| compound | space group | theory | result |
|---|---|---|---|
| Nb$_2$Si$_2$CN | P4mm | r2SCAN | unit cell volume 69.27 Å³; number of formula units Z 1; volume per atom 11.55 Å³ |
| Lu$_2$AlNbO$_7$ | Cm | LAK | unit cell volume 319.6 Å³; number of formula units Z 2 |